Computed values

Formula  Symmetry  System  Method  Mean lattice thermal conductivity at 300 K by the Boltzmann equation in HSE06 [W/(m K)]  Lattice thermal conductivity in its worst direction at 300 K by the Boltzmann equation in HSE06 [W/(m K)]  Ratio of the best direction's lattice thermal conductivity to the worst's at 300 K by the Boltzmann equation in HSE06  Mean width of the phonons, as a share of their frequency, at 300 K by the Boltzmann equation in HSE06 [%]  Share of the lattice thermal conductivity that is tunnelling between modes at 300 K by the Boltzmann equation in HSE06 [%]
N2O4ScSi2Y  #15  temperature: 300  Boltzmann equation in the hybrid HSE06  9.75  7.68  1.66  1.17  4.95
Al2O7Si2  #2  temperature: 300  Boltzmann equation in the hybrid HSE06  24.93  21.28  1.28  0.99  1.57